DFT results

BaBeSiO$_4$ (space group Cm), n-type conduction by r2SCAN + spin-orbit coupling => thermoelectric power (TEP) at 600 K with doping of 1e+18 per cubic centimetre -498 uV/K, thermoelectric power (TEP) at 600 K with doping of 1e+19 per cubic centimetre -302 uV/K, thermoelectric power (TEP) at 600 K with doping of 1e+20 per cubic centimetre -127 uV/K
bixbyite Lu$_2$O$_3$, n-type conduction by r2SCAN + spin-orbit coupling => thermoelectric power (TEP) at 600 K with doping of 1e+18 per cubic centimetre -480 uV/K, thermoelectric power (TEP) at 600 K with doping of 1e+19 per cubic centimetre -285 uV/K, thermoelectric power (TEP) at 600 K with doping of 1e+20 per cubic centimetre -114 uV/K